Calculated properties

crystal  space group  theory  remark  ΔH_f [eV atom⁻¹]
Sc3Zr  Pmm2  PET-OMAD-S (machine-learned potential)  -  0.0
TaHf2S2Se4  Cm  r2SCAN+D3(BJ)  -  -1.4
wurtzite-derived Zn2PN3  -  HSE06  -  -0.5
ZnNiGeO4  P4122  r2SCAN+U  -  -1.7
RbPbNpCl6  P-31c  r2SCAN+U  -  -2.0
RbRhS2  R-3m  PBEsol  doubtful: two programs disagree under PBEsol  -0.8
ZrFe6Ge4  R-3m  r2SCAN  -  -0.2
Co4CuAgAl2  Cmmm  HSE06  -  -0.2
CuGaOS  P21/c  PBEsol  -  -1.0
Sc5Ge2  C2/c  r2SCAN  -  -0.6
Th3P4-type Ti3N4  I-43d  LDA  -  -1.7
CaBiBS4  C2/m  r2SCAN+rVV10  -  -1.0